alpha-quartz SiO$_{2}$, S–vacancy defect pair (S$_{\mathrm{O}}$–V$_{\mathrm{Si}}$) by PBE0 (remark: S_O(+2) may not be converged; the host may rearrange around S_O(+2)) → binding energy (positive if they attract) (S_O(+2) + v_Si(0) → S_O–v_Si(+2)) 12.85 eV
monoclinic ZnGaInO$_{4}$ (space group #10), zinc divacancy (V$_{\mathrm{Zn}}$–V$_{\mathrm{Zn}}$), compositionally ordered alloy by HSE06 (remark: v_Zn–v_Zn(-4) may not be converged; v_Zn–v_Zn can rearrange into a lower defect) → binding energy (positive if they attract) (Fermi level at the conduction band's bottom) -1.26 eV
baddeleyite (ZrO$_{2}$), F–La defect pair (F$_{\mathrm{O}}$–La$_{\mathrm{Zr}}$) by HSE06 (remark: the host may rearrange around F_O–La_Zr(+2); the host may rearrange around La_Zr(+2)) → binding energy (positive if they attract) (Fermi level at the host's own trapped hole's level) 0.10 eV
bixbyite In$_{2}$O$_{3}$ (space group #206), F–Zn defect pair (F$_{\mathrm{O}}$–Zn$_{\mathrm{In}}$) by HSE06 (remark: the host may rearrange around Zn_In(+1)) → binding energy (positive if they attract) (Fermi level at the host's own trapped hole's level) -0.07 eV
α-Al2O3 (space group R-3c), C on Al's site next to C on Al's site by HSE06 (remark: C_Al–C_Al(-6) may not be converged; the host may rearrange around C_Al(-3)) → binding energy (positive if they attract) (C_Al(-3) + C_Al(-3) → C_Al–C_Al(-6)) 3.03 eV
4H-SiC, B–vacancy defect pair (B$_{\mathrm{C}}$–V$_{\mathrm{Si}}$) by r2SCAN (remark: B_C–v_Si(0) can rearrange into a lower defect; B_C–v_Si can rearrange into a lower defect; v_Si can rearrange into a lower defect) → binding energy (positive if they attract) (B_C(0) + v_Si(0) → B_C–v_Si(0)) 1.69 eV
β-Ga2O3 (space group C2/m), Li on Ga's site next to Zn on Ga's site by HSE06 (remark: the host may rearrange around Li_Ga–Zn_Ga(+1)) → binding energy (positive if they attract) (Li_Ga(+1) + Zn_Ga(0) → Li_Ga–Zn_Ga(+1)) 1.07 eV
monoclinic HfO2 (space group P21/c), Al on Hf's site next to Ba on Hf's site by HSE06 (remark: the host may rearrange around Al_Hf–Ba_Hf(0); the host may rearrange around Ba_Hf(0)) → binding energy (positive if they attract) (between neutral defects) 2.05 eV
quartz-type GeO$_{2}$, Y–vacancy defect pair (Y$_{\mathrm{Ge}}$–V$_{\mathrm{O}}$) by HSE06 (remark: Y_Ge can rearrange into a lower defect) → binding energy (positive if they attract) (Fermi level at mid-gap) 2.22 eV, binding energy (positive if they attract) (between neutral defects) 2.19 eV
ordered Hf$_{0.5}$Zr$_{0.5}$O$_{2}$ (space group #7), Ga–Si defect pair (Ga$_{\mathrm{Hf}}$–Si$_{\mathrm{Hf}}$), compositionally ordered alloy by r2SCAN (remark: the host may rearrange around Ga_Hf–Si_Hf(+2); the host may rearrange around Ga_Hf(+1)) → binding energy (positive if they attract) (Ga_Hf(+1) + Si_Hf(+1) → Ga_Hf–Si_Hf(+2)) 0.63 eV
2H-MoS$_{2}$, Cl–vacancy defect pair (Cl$_{\mathrm{S}}$–V$_{\mathrm{Mo}}$) by HSE06 → binding energy (positive if they attract) (Fermi level at the valence band's top) 1.52 eV, binding energy (positive if they attract) (Fermi level at mid-gap) 2.08 eV, binding energy (positive if they attract) (between neutral defects) 2.41 eV
β-Si$_{3}$N$_{4}$ (space group #176), P–vacancy defect pair (P$_{\mathrm{Si}}$–V$_{\mathrm{N}}$) by HSE06 (remark: P_Si–v_N can rearrange into a lower defect) → binding energy (positive if they attract) (P_Si(+1) + v_N(+1) → P_Si–v_N(+2)) 0.00 eV, binding energy (positive if they attract) (P_Si(+1) + v_N(-1) → P_Si–v_N(0)) 2.37 eV, binding energy (positive if they attract) (P_Si(-1) + v_N(-2) → P_Si–v_N(-3)) 2.78 eV
α-SnO (space group #129), In–N defect pair (In$_{\mathrm{Sn}}$–N$_{\mathrm{O}}$) by HSE06 → binding energy (positive if they attract) (Fermi level at the valence band's top) 0.28 eV, binding energy (positive if they attract) (Fermi level at mid-gap) -0.27 eV, binding energy (positive if they attract) (Fermi level at the conduction band's bottom) -0.40 eV, binding energy (positive if they attract) (between neutral defects) 0.28 eV
diamond cubic Si (space group Fd-3m), In on Si's site next to interstitial Si by r2SCAN → binding energy (positive if they attract) (In_Si(-1) + Si_i(+2) → In_Si–Si_i(+1)) 1.30 eV, binding energy (positive if they attract) (In_Si(-1) + Si_i(+1) → In_Si–Si_i(0)) 0.92 eV
GaP, O–Te defect pair (O$_{\mathrm{P}}$–Te$_{\mathrm{P}}$) by r2SCAN (remark: the host may rearrange around O_P–Te_P(0)) → binding energy (positive if they attract) (O_P(-1) + Te_P(+1) → O_P–Te_P(0)) 1.02 eV
wurtzite AlN (space group P63mc), Zn on Al's site next to Zr on Al's site by r2SCAN → binding energy (positive if they attract) (Zn_Al(0) + Zr_Al(+1) → Zn_Al–Zr_Al(+1)) 0.19 eV, binding energy (positive if they attract) (Zn_Al(-1) + Zr_Al(+1) → Zn_Al–Zr_Al(0)) 0.66 eV, binding energy (positive if they attract) (Zn_Al(-1) + Zr_Al(0) → Zn_Al–Zr_Al(-1)) 0.22 eV
ZnO, Ga–Li defect pair (Ga$_{\mathrm{Zn}}$–Li$_{\mathrm{Zn}}$) by PBE0 (remark: Li_Zn probably holds its hole too weakly here) → binding energy (positive if they attract) (Ga_Zn(+1) + Li_Zn(-1) → Ga_Zn–Li_Zn(0)) 0.54 eV
cubic Sc$_{2}$O$_{3}$, Al–N defect pair (Al$_{\mathrm{Sc}}$–N$_{\mathrm{O}}$) by HSE06 → binding energy (positive if they attract) (Fermi level at mid-gap) -0.11 eV, binding energy (positive if they attract) (Fermi level at the conduction band's bottom) -0.23 eV, binding energy (positive if they attract) (between neutral defects) 0.14 eV
rutile TiO2 (space group P42/mnm), Ga on Ti's site next to Nb on Ti's site by HSE06 (remark: sensitive to the host's soft mode) → binding energy (positive if they attract) (Fermi level at the host's own trapped hole's level) -0.05 eV, binding energy (positive if they attract) (Fermi level at mid-gap) 0.00 eV, binding energy (positive if they attract) (Fermi level at the host's own trapped electron's level) 0.09 eV, binding energy (positive if they attract) (between neutral defects) 2.88 eV
Ge, Al–Al defect pair (Al$_{\mathrm{Ge}}$–Al$_{\mathrm{Ge}}$) by HSE06 → binding energy (positive if they attract) (Al_Ge(-1) + Al_Ge(-1) + h⁺ → Al_Ge–Al_Ge(-1)) -0.52 eV, binding energy (positive if they attract) (Al_Ge(-1) + Al_Ge(-1) → Al_Ge–Al_Ge(-2)) -0.82 eV
CdTe, As–vacancy defect pair (As$_{\mathrm{Te}}$–V$_{\mathrm{Te}}$) by r2SCAN → binding energy (positive if they attract) (As_Te(-1) + v_Te(+2) → As_Te–v_Te(+1)) 0.60 eV
alpha-BeO, beryllium–oxygen divacancy (V$_{\mathrm{Be}}$–V$_{\mathrm{O}}$) by PBE0 → binding energy (positive if they attract) (v_Be(0) + v_O(+2) → v_Be–v_O(+2)) 1.58 eV, binding energy (positive if they attract) (v_Be(-1) + v_O(+2) → v_Be–v_O(+1)) 2.69 eV, binding energy (positive if they attract) (v_Be(-2) + v_O(+2) → v_Be–v_O(0)) 3.75 eV, binding energy (positive if they attract) (v_Be(-2) + v_O(+1) → v_Be–v_O(-1)) 2.25 eV, binding energy (positive if they attract) (v_Be(-2) + v_O(0) → v_Be–v_O(-2)) 0.46 eV
GaAs, Ga–vacancy defect pair (Ga$_{\mathrm{As}}$–V$_{\mathrm{As}}$) by HSE06 (remark: Ga_As–v_As can rearrange into a lower defect; v_As can rearrange into a lower defect) → binding energy (positive if they attract) (Ga_As(+1) + v_As(+1) → Ga_As–v_As(+2)) 0.57 eV, binding energy (positive if they attract) (Ga_As(0) + v_As(+1) → Ga_As–v_As(+1)) 0.75 eV, binding energy (positive if they attract) (Ga_As(-1) + v_As(+1) → Ga_As–v_As(0)) 0.73 eV, binding energy (positive if they attract) (Ga_As(-2) + v_As(+1) → Ga_As–v_As(-1)) 0.90 eV
hexagonal La2O3 (space group P-3m1), Al on La's site next to N on O's site by PBE0 → binding energy (positive if they attract) (Al_La(0) + N_O(-1) → Al_La–N_O(-1)) 0.19 eV
wurtzite GaN (space group P63mc), Ca on Ga's site next to a vacancy of Ga by HSE06 (remark: Ca_Ga–v_Ga(+2) can rearrange into a lower defect; the host may rearrange around Ca_Ga–v_Ga(+2); Ca_Ga–v_Ga can rearrange into a lower defect) → binding energy (positive if they attract) (Fermi level at the valence band's top) 2.64 eV
Si2N2O (space group Cmc21), vacancy of O next to a vacancy of Si by r2SCAN (remark: v_Si can rearrange into a lower defect) → binding energy (positive if they attract) (v_O(0) + v_Si(0) → v_O–v_Si(0)) 3.47 eV, binding energy (positive if they attract) (v_O(0) + v_Si(-1) → v_O–v_Si(-1)) 3.84 eV
InP, Se–Si defect pair (Se$_{\mathrm{P}}$–Si$_{\mathrm{In}}$) by r2SCAN → binding energy (positive if they attract) (Se_P(+1) + Si_In(+1) → Se_P–Si_In(+2)) -0.58 eV
MgO (space group Fm-3m), B on Mg's site next to Ti on Mg's site by HSE06 (remark: B_Mg–Ti_Mg(-3) can rearrange into a lower defect; B_Mg–Ti_Mg(-3) has rearranged away from the named sites; the host may rearrange around B_Mg–Ti_Mg(-3); some electrons of B_Mg–Ti_Mg(-3) may be the host's own; B_Mg–Ti_Mg can rearrange into a lower defect; some electrons of B_Mg(-2) may be the host's own) → binding energy (positive if they attract) (B_Mg(-2) + Ti_Mg(0) + e⁻ → B_Mg–Ti_Mg(-3)) 1.76 eV